DFT results

Q: What does r²SCAN give for MnZn$_{8}$ [I4/mmm]?
A: The smallest zinc–zinc separation d$_{min}$ is 2.68 Å and the distance between the nearest manganese and zinc atoms is 2.71 Å.

Task: estimate the r²SCAN result for an oxygen self-interstitial complexed with sulfur incorporated on the oxygen sublattice in monoclinic HfO$_{2}$ (remark: S_O–O_i(+6) has rearranged away from the named sites; S_O–O_i(+6) may not be converged).
Answer: metastable transition level (+6/+5) above E$_{v}$ 0.86 eV

Task: estimate the r²SCAN result for RbF·H$_{2}$O [Pnma].
Answer: elastic constant C$_{11}$ 29.9 GPa, elastic constant C$_{12}$ 14.1 GPa, elastic constant C$_{13}$ 19.7 GPa, elastic constant C$_{22}$ 41.9 GPa, elastic constant C$_{23}$ 14.6 GPa and elastic constant C$_{33}$ 34.0 GPa

Q: What does r2SCAN+rVV10 give for HfN(100) covered by Sr$_{3}$SnO(100)?
A: The W$_{sep}$ is 1.30 J m-2, the shortest film–substrate distance is 2.77 Å and the V$_{CPD}$ is 1.29 eV.

Q: What does r²SCAN give for Pt$_{5}$Ga$_{3}$ [Cmmm]?
A: The unscreened plasma frequency is 4.90 eV, the square root of the mean-square Fermi velocity is 6.59 ×10⁵ m/s, the interconnect figure of merit ρλ is 14.6 ×10⁻¹⁶ Ω m², the lowest plasma frequency ω$_{p}$ is 3.43 eV, the ħω_p (max) is 5.93 eV and the product of resistivity and electron mean free path along the most favourable axis is 10.2 ×10⁻¹⁶ Ω m².

Q: What does GGA-PBEsol give for half-Heusler CuMgBi (at a pressure of 3 GPa)?
A: The frequency of the lowest Γ-point optical mode (negative values denote imaginary frequencies) is 155.7 cm^-1.

Q: What does HSE give for ScAlN$_{2}$ [P4/mmm] (at a pressure of 2 GPa)?
A: The calculated electronic band gap is 1.79 eV.

Q: What does GGA-PBEsol give for RhZn$_{2}$Ga [P6$_{3}$/mmc]?
A: The cell volume per atom is 14.9 Å^3/atom.

Q: What does r²SCAN give for TiFe2Ni [P4/mmm]?
A: The absorptive part of the interband relative permittivity at 3 eV is 21 and the absorptive part of the interband relative permittivity at 5 eV is 8.9.

Task: estimate the r²SCAN result for Fe3P [I-4].
Answer: volumetric mass density 7.25 g/cc, signed distance to the hull of all other phases (positive above) -25 meV per atom, cohesive energy of the solid 4.61 eV atom⁻¹ and electronic DOS g(E$_{F}$) 0.49 per eV per atom
Measurements on it find a density of 7.21 g/cm³ (X-ray).

Q: What does r²SCAN give for Th2MgRuTl [P21/m]?
A: The principal EFG component V$_{zz}$ at the Mg site is -1.65 ×10²¹ V/m², the EFG asymmetry (Mg) is 0.08, the magnitude of e²qQ/h at the Mg site is 7.95 MHz, the highest ν$_{NQR}$(Mg) is 2.38 MHz, the principal EFG component V$_{zz}$ at the Ru site is -18.2 ×10²¹ V/m² and the EFG asymmetry (Ru) is 0.32.

Task: estimate the r²SCAN result for VRhGa$_{2}$ [P4/mmm].
Answer: principal EFG component V$_{zz}$ at the V site 1.69 ×10²¹ V/m², EFG asymmetry (V) 0.00, magnitude of e²qQ/h at the V site 2.12 MHz, highest ν$_{NQR}$(V) 0.454 MHz, principal EFG component V$_{zz}$ at the Rh site 3.12 ×10²¹ V/m² and EFG asymmetry (Rh) 0.00

Task: estimate the r2SCAN shifted to the HSE06 gap result for Rb4SrCd3F12 [Im-3m].
Answer: static refractive index n(0) 1.47, high-frequency dielectric constant 2.18, refractive index at a wavelength of 589 nm 1.48, Abbe number 79, photon energy at which the direct absorption coefficient reaches 1 μm⁻¹ 7.26 eV and calculated E$_{onset}$ − E$_{g}$ 1.49 eV

Q: What does r2SCAN+U give for ZnCoAl$_{4}$O$_{8}$ [F$\bar{4}$3m]?
A: The n-type DOS effective mass is 1.4 m_e, the effective density of states for electrons at T = 300 K is 4.1e+19 cm⁻³, the E(next same-spin CB) − E(lowest CB) is 0.09 eV, the m$_{h}$* is 7.3 m_e, the valence band DOS mass is 6.7 m_e and the N$_{V}$ (300 K) is 4.3e+20 cm⁻³.

Q: What does r²SCAN give for Lu$_{5}$Ni$_{2}$Pb [I4/mcm]?
A: The total magnetic moment per atom is 0.00 μB/atom.

Q: What does r²SCAN give for Ba2AgInP2H2 [Pmna]?
A: The E$_{f}$ is -0.69 eV atom⁻¹.

Q: What does r2SCAN+rVV10 with HSE06 band edges give for a missing phosphorus atom in In$_{8}$As$_{7}$P [F$\bar{4}$3m] (growth conditions giving the lowest defect formation energy) (remark: further charges may be stable)?
A: The formation energy for E$_{F}$ in the middle of the band gap is 1.74 eV.

Task: estimate the GGA-PBEsol result for TaRu$_{2}$Al$_{2}$Ge [I4/mmm].
Answer: elastic constant C$_{33}$ 305.8 GPa, elastic constant C$_{44}$ 107.3 GPa, VRH Poisson's ratio 0.288, longitudinal sound speed in the polycrystalline material 5.826 km/s, shear sound speed (polycrystalline) 3.176 km/s and Θ$_{D}$ (elastic) 436.0 K

Task: estimate the LDA result for Ag6SbNbS8 [P-4m2].
Answer: calculated electronic band gap 1.52 eV

Task: estimate the HSE06 + spin-orbit coupling result for hole carriers in Ba$_{2}$Sr$_{2}$Bi$_{2}$S [I4/mmm].
Answer: peak thermoelectric power factor per relaxation time at 300 K 6.5 ×10¹⁰ W/(m K² s), peak thermoelectric power factor per relaxation time at 600 K 13 ×10¹⁰ W/(m K² s) and peak thermoelectric power factor per relaxation time at 900 K 18 ×10¹⁰ W/(m K² s)

Task: estimate the r2SCAN+rVV10 result for K$_{2}$Np$_{2}$PuSe$_{6}$ [C2/m].
Answer: DOS at E$_{F}$ with SOC 0.24 per eV per atom

Q: What does r²SCAN give for Sc$_{4}$Ru$_{2}$RhSn [R$\bar{3}$m]?
A: The distance between the nearest scandium and rhodium atoms is 2.69 Å, the distance between the nearest scandium and ruthenium atoms is 2.77 Å and the distance between the nearest scandium and tin atoms is 2.90 Å.

Task: estimate the r²SCAN result for ZnSb$_{2}$ [P4$_{1}$2$_{1}$2] (temperature: 300).
Answer: κ$_{ph}$ ∥ c (300 K, BTE, r2SCAN) 5.16 W m-1 K-1

Task: estimate the r2SCAN+rVV10 result for ThSnI$_{6}$ [P$\bar{3}$1c].
Answer: energy above the convex hull 39 meV per atom, cohesive energy of the solid 3.35 eV atom⁻¹, volumetric mass density 5.32 g/cc and SOC-corrected formation energy -1.017 eV atom⁻¹